CaPtSi3 in I4mm, No. 107 was studied in DFT (r2SCAN), where its plasma frequency equals 4.77 eV, its rms Fermi velocity equals 7.46 ×10⁵ m/s, its resistivity times mean free path equals 17.0 ×10⁻¹⁶ Ω m², its lowest plasma frequency equals 4.26 eV, its highest plasma frequency equals 5.01 eV and its resistivity times mean free path along best axis equals 16.0 ×10⁻¹⁶ Ω m².
PtAu6Zn in I4/mmm, No. 139 was studied in DFT (r2SCAN), where its plasma frequency equals 6.68 eV, its rms Fermi velocity equals 9.37 ×10⁵ m/s, its resistivity times mean free path equals 11.2 ×10⁻¹⁶ Ω m², its lowest plasma frequency equals 6.63 eV, its highest plasma frequency equals 6.78 eV and its resistivity times mean free path along best axis equals 10.7 ×10⁻¹⁶ Ω m².
Within DFT (r2SCAN), Ag6Au5Zn in Immm, No. 71 is found to have a plasma frequency of 7.72 eV, a rms Fermi velocity of 12.3 ×10⁵ m/s, a resistivity times mean free path of 10.5 ×10⁻¹⁶ Ω m², a lowest plasma frequency of 7.32 eV, a highest plasma frequency of 8.18 eV and a resistivity times mean free path along best axis of 9.60 ×10⁻¹⁶ Ω m².
Ag3ZnAl4 in Immm, No. 71 was studied in DFT (r2SCAN), where its plasma frequency equals 6.08 eV, its rms Fermi velocity equals 9.43 ×10⁵ m/s, its resistivity times mean free path equals 13.7 ×10⁻¹⁶ Ω m², its lowest plasma frequency equals 5.99 eV, its highest plasma frequency equals 6.21 eV and its resistivity times mean free path along best axis equals 12.5 ×10⁻¹⁶ Ω m².
LaPd2Pt3 in P6/mmm, No. 191 was studied in DFT (r2SCAN), where its plasma frequency equals 4.62 eV, its rms Fermi velocity equals 4.64 ×10⁵ m/s, its resistivity times mean free path equals 11.6 ×10⁻¹⁶ Ω m², its lowest plasma frequency equals 4.32 eV, its highest plasma frequency equals 5.16 eV and its resistivity times mean free path along best axis equals 8.32 ×10⁻¹⁶ Ω m².
Pd3CuZn in Cmcm, No. 63 was studied in DFT (r2SCAN), where its plasma frequency equals 5.38 eV, its rms Fermi velocity equals 7.31 ×10⁵ m/s, its resistivity times mean free path equals 12.9 ×10⁻¹⁶ Ω m², its lowest plasma frequency equals 5.02 eV, its highest plasma frequency equals 6.00 eV and its resistivity times mean free path along best axis equals 10.9 ×10⁻¹⁶ Ω m².
PdAu2Al2 in Cmc21 was studied in DFT (r2SCAN), where its plasma frequency equals 5.68 eV, its rms Fermi velocity equals 8.20 ×10⁵ m/s, its resistivity times mean free path equals 13.5 ×10⁻¹⁶ Ω m², its lowest plasma frequency equals 4.35 eV, its highest plasma frequency equals 6.40 eV and its resistivity times mean free path along best axis equals 11.5 ×10⁻¹⁶ Ω m².
TiRh4Zn3 in I4/mmm was studied in DFT (r2SCAN), where its plasma frequency equals 4.43 eV, its rms Fermi velocity equals 4.75 ×10⁵ m/s, its resistivity times mean free path equals 12.4 ×10⁻¹⁶ Ω m², its lowest plasma frequency equals 4.12 eV, its highest plasma frequency equals 4.57 eV and its resistivity times mean free path along best axis equals 11.8 ×10⁻¹⁶ Ω m².
Within DFT (r2SCAN), ScNi2Zn2 in C2/m, No. 12 is found to have a plasma frequency of 4.15 eV, a rms Fermi velocity of 4.10 ×10⁵ m/s, a resistivity times mean free path of 12.9 ×10⁻¹⁶ Ω m², a lowest plasma frequency of 3.87 eV, a highest plasma frequency of 4.45 eV and a resistivity times mean free path along best axis of 11.5 ×10⁻¹⁶ Ω m².
Sr2Ca2Pd15 in R-3m was studied in DFT (r2SCAN), where its plasma frequency equals 2.87 eV, its rms Fermi velocity equals 2.47 ×10⁵ m/s, its resistivity times mean free path equals 17.6 ×10⁻¹⁶ Ω m², its lowest plasma frequency equals 2.72 eV, its highest plasma frequency equals 3.16 eV and its resistivity times mean free path along best axis equals 14.9 ×10⁻¹⁶ Ω m².
Within DFT (r2SCAN), Hf2AsPS2 in Imm2, No. 44 is found to have a plasma frequency of 1.73 eV, a rms Fermi velocity of 3.72 ×10⁵ m/s, a resistivity times mean free path of 67.2 ×10⁻¹⁶ Ω m², a lowest plasma frequency of 0.77 eV, a highest plasma frequency of 2.73 eV and a resistivity times mean free path along best axis of 28.9 ×10⁻¹⁶ Ω m².
Cu7Si2 in P-3m1, No. 164 was studied in DFT (r2SCAN), where its plasma frequency equals 7.61 eV, its rms Fermi velocity equals 10.4 ×10⁵ m/s, its resistivity times mean free path equals 9.03 ×10⁻¹⁶ Ω m², its lowest plasma frequency equals 7.03 eV, its highest plasma frequency equals 7.88 eV and its resistivity times mean free path along best axis equals 8.36 ×10⁻¹⁶ Ω m².
Ti5WZn4 in P4/mmm, No. 123 was studied in DFT (r2SCAN), where its plasma frequency equals 2.63 eV, its rms Fermi velocity equals 2.87 ×10⁵ m/s, its resistivity times mean free path equals 21.9 ×10⁻¹⁶ Ω m², its lowest plasma frequency equals 1.68 eV, its highest plasma frequency equals 2.99 eV and its resistivity times mean free path along best axis equals 17.1 ×10⁻¹⁶ Ω m².
LaNiPd in P-6m2, No. 187 was studied in DFT (r2SCAN), where its plasma frequency equals 3.11 eV, its rms Fermi velocity equals 2.65 ×10⁵ m/s, its resistivity times mean free path equals 16.8 ×10⁻¹⁶ Ω m², its lowest plasma frequency equals 3.07 eV, its highest plasma frequency equals 3.20 eV and its resistivity times mean free path along best axis equals 15.6 ×10⁻¹⁶ Ω m².
Pd3Cu2Ga4 in C2/m, No. 12 was studied in DFT (r2SCAN), where its plasma frequency equals 5.71 eV, its rms Fermi velocity equals 7.62 ×10⁵ m/s, its resistivity times mean free path equals 12.0 ×10⁻¹⁶ Ω m², its lowest plasma frequency equals 5.00 eV, its highest plasma frequency equals 6.14 eV and its resistivity times mean free path along best axis equals 10.6 ×10⁻¹⁶ Ω m².
Within DFT (r2SCAN), MgNi7B3 in I4_1/amd, No. 141 is found to have a plasma frequency of 2.23 eV, a rms Fermi velocity of 1.88 ×10⁵ m/s, a resistivity times mean free path of 20.9 ×10⁻¹⁶ Ω m², a lowest plasma frequency of 2.19 eV, a highest plasma frequency of 2.25 eV and a resistivity times mean free path along best axis of 20.0 ×10⁻¹⁶ Ω m².
Within DFT (r2SCAN), Nb4CrRu3 in P4/mmm, No. 123 is found to have a plasma frequency of 4.36 eV, a rms Fermi velocity of 3.71 ×10⁵ m/s, a resistivity times mean free path of 10.9 ×10⁻¹⁶ Ω m², a lowest plasma frequency of 3.55 eV, a highest plasma frequency of 4.72 eV and a resistivity times mean free path along best axis of 9.53 ×10⁻¹⁶ Ω m².
Within DFT (r2SCAN), full-Heusler Ir2MnAl is found to have a plasma frequency of 4.56 eV, a rms Fermi velocity of 4.91 ×10⁵ m/s and a resistivity times mean free path of 12.6 ×10⁻¹⁶ Ω m².
Within DFT (r2SCAN), TbRhGe2 in Immm, No. 71 is found to have a plasma frequency of 3.20 eV, a rms Fermi velocity of 5.45 ×10⁵ m/s, a resistivity times mean free path of 27.1 ×10⁻¹⁶ Ω m², a lowest plasma frequency of 1.88 eV, a highest plasma frequency of 4.79 eV and a resistivity times mean free path along best axis of 12.7 ×10⁻¹⁶ Ω m².
Within DFT (r2SCAN), ScZr5In3 in P63/mcm is found to have a plasma frequency of 3.05 eV, a rms Fermi velocity of 3.20 ×10⁵ m/s, a resistivity times mean free path of 18.2 ×10⁻¹⁶ Ω m², a lowest plasma frequency of 1.98 eV, a highest plasma frequency of 4.47 eV and a resistivity times mean free path along best axis of 8.72 ×10⁻¹⁶ Ω m².
Within DFT (r2SCAN), V3Mo2Cr in Cmmm is found to have a plasma frequency of 4.54 eV, a rms Fermi velocity of 3.72 ×10⁵ m/s, a resistivity times mean free path of 9.75 ×10⁻¹⁶ Ω m², a lowest plasma frequency of 3.87 eV, a highest plasma frequency of 4.98 eV and a resistivity times mean free path along best axis of 8.32 ×10⁻¹⁶ Ω m².
Within DFT (r2SCAN), Y3GaC in Imma, No. 74 is found to have a plasma frequency of 1.07 eV, a rms Fermi velocity of 3.85 ×10⁵ m/s, a resistivity times mean free path of 172 ×10⁻¹⁶ Ω m², a lowest plasma frequency of 1.01 eV, a highest plasma frequency of 1.16 eV and a resistivity times mean free path along best axis of 145 ×10⁻¹⁶ Ω m².
Within DFT (r2SCAN), Nb2VGe2 in P4/mbm, No. 127 is found to have a plasma frequency of 2.89 eV, a rms Fermi velocity of 3.60 ×10⁵ m/s, a resistivity times mean free path of 22.5 ×10⁻¹⁶ Ω m², a lowest plasma frequency of 2.81 eV, a highest plasma frequency of 3.04 eV and a resistivity times mean free path along best axis of 19.3 ×10⁻¹⁶ Ω m².
Within DFT (r2SCAN), dhcp gold is found to have a plasma frequency of 8.77 eV, a rms Fermi velocity of 13.8 ×10⁵ m/s, a resistivity times mean free path of 8.90 ×10⁻¹⁶ Ω m², a lowest plasma frequency of 8.20 eV, a highest plasma frequency of 9.05 eV and a resistivity times mean free path along best axis of 8.24 ×10⁻¹⁶ Ω m². When Au (Fm-3m) is measured, the plasma energy is 8.9 eV (Drude fit with constant interband permittivity).
TiTaCAs in P-3m1 was studied in DFT (r2SCAN), where its plasma frequency equals 2.74 eV, its rms Fermi velocity equals 4.70 ×10⁵ m/s, its resistivity times mean free path equals 32.7 ×10⁻¹⁶ Ω m², its lowest plasma frequency equals 2.71 eV, its highest plasma frequency equals 2.78 eV and its resistivity times mean free path along best axis equals 32.3 ×10⁻¹⁶ Ω m².
Within DFT (r2SCAN), Hf6RuN in P-1, No. 2 is found to have a plasma frequency of 2.55 eV, a rms Fermi velocity of 3.23 ×10⁵ m/s, a resistivity times mean free path of 26.0 ×10⁻¹⁶ Ω m², a lowest plasma frequency of 2.19 eV, a highest plasma frequency of 3.03 eV and a resistivity times mean free path along best axis of 18.4 ×10⁻¹⁶ Ω m².
Within DFT (r2SCAN), Sc2CuIn in Fm-3m, No. 225 is found to have a plasma frequency of 3.21 eV, a rms Fermi velocity of 3.72 ×10⁵ m/s and a resistivity times mean free path of 18.3 ×10⁻¹⁶ Ω m².
YAl in Pbcm, No. 57 was studied in DFT (r2SCAN), where its plasma frequency equals 2.11 eV, its rms Fermi velocity equals 2.64 ×10⁵ m/s, its resistivity times mean free path equals 32.2 ×10⁻¹⁶ Ω m², its lowest plasma frequency equals 1.50 eV, its highest plasma frequency equals 2.71 eV and its resistivity times mean free path along best axis equals 20.6 ×10⁻¹⁶ Ω m².
Y5PtGa2 in I4/mcm, No. 140 was studied in DFT (r2SCAN), where its plasma frequency equals 1.89 eV, its rms Fermi velocity equals 2.17 ×10⁵ m/s, its resistivity times mean free path equals 32.4 ×10⁻¹⁶ Ω m², its lowest plasma frequency equals 1.49 eV, its highest plasma frequency equals 2.06 eV and its resistivity times mean free path along best axis equals 28.5 ×10⁻¹⁶ Ω m².
Within DFT (r2SCAN), CaZr2Zn6 in P6/mmm, No. 191 is found to have a plasma frequency of 3.58 eV, a rms Fermi velocity of 4.97 ×10⁵ m/s, a resistivity times mean free path of 19.6 ×10⁻¹⁶ Ω m², a lowest plasma frequency of 2.66 eV, a highest plasma frequency of 4.93 eV and a resistivity times mean free path along best axis of 10.6 ×10⁻¹⁶ Ω m².
CeY2N3 in P-3m1 was studied in DFT (r2SCAN), where its plasma frequency equals 2.51 eV, its rms Fermi velocity equals 3.46 ×10⁵ m/s, its resistivity times mean free path equals 33.8 ×10⁻¹⁶ Ω m², its lowest plasma frequency equals 2.41 eV, its highest plasma frequency equals 2.56 eV and its resistivity times mean free path along best axis equals 30.6 ×10⁻¹⁶ Ω m².
Within DFT (r2SCAN), Hf3Zr3RhBi2 in P-62m, No. 189 is found to have a plasma frequency of 3.30 eV, a rms Fermi velocity of 3.94 ×10⁵ m/s, a resistivity times mean free path of 18.4 ×10⁻¹⁶ Ω m², a lowest plasma frequency of 1.77 eV, a highest plasma frequency of 5.13 eV and a resistivity times mean free path along best axis of 7.89 ×10⁻¹⁶ Ω m².